Calculated properties

## WNiIr2 (I4/mmm)
r2SCAN results
W 5d contribution to N(EF) in states per eV per W atom: 0.43
Ni 3d contribution to N(EF) in states per eV per Ni atom: 1.18
Ir 5d contribution to N(EF) in states per eV per Ir atom: 0.72

## V3Mo(PO4)6 (P1)
r2SCAN+U and HSE06 results
highest LO frequency of the IR-active modes: 1205 1/cm

## Al3Cu2La3 (Cmcm)
r2SCAN results
L* value: 82
a* value: -3
color parameter b*: 0.00
CIELAB chroma C*: 3

## Cr3Si-type Nb3Sb
PBEsol results
ρ: 9.26 g/cc
electronic DOS g(EF): 0.39 per eV per atom
lab value: density = 9.126 g/cm³ (β-W)